DFT results

LiAsCO in Cmcm, #63 by r²SCAN+D3(BJ) => unit cell volume (Z = 4) 282.8 Å³, volume per atom 17.68 Å³